Simulation summary

W (Im-3m) by LAK -> unit-cell volume 32.31 Å³, number of atoms in the cell 2
B2 HfRu (Pm-3m) by PBE -> conventional cell volume (Z = 1) 34.05 Å³
MoNb2N3 (C2/m) by PBEsol -> unit cell volume (Z = 4) 248.6 Å³
KCdNpBr6 (P-31c) by r²SCAN+U -> volume of the unit cell 666.0 Å³, number of atoms in the cell 18, volume per atom 37.00 Å³